DFT results

At the PET-MAD-S 1.6 (machine-learned potential) level, Ag2Mg2Sr2Si3Ge in C2, monoclinic shows a unit cell volume of 427.4 Å³ and a number of formula units Z of 2.